First-principles data

r²SCAN+rVV10, harmonic run on Ca₂F₆Th (space group No. 194) finished: r2SCAN ratio of the top to the bottom of the first phonon gap (1 if gapless) = 1, zero-point energy (r2SCAN) = 44.4 meV per atom, r²SCAN-calculated S_vib at 298 K = 229.5 J/(mol K)